Co20Al3B6 [Fm-3m] by GGA-PBEsol → unit cell volume (Z = 4) 1101 Å³
Ba2In2O5 [Ima2] by r2SCAN+rVV10 → conventional cell volume (36 atoms) 605.9 Å³
tetragonal Cs2I4Se [I4/mmm] by LDA → volume of the unit cell 620.5 Å³, number of atoms in the cell 14
monoclinic thallium tetrafluoroaluminate (TlAlF4) [P2/c] by r²SCAN → volume of the conventional unit cell 197.6 Å³, number of atoms in the cell 12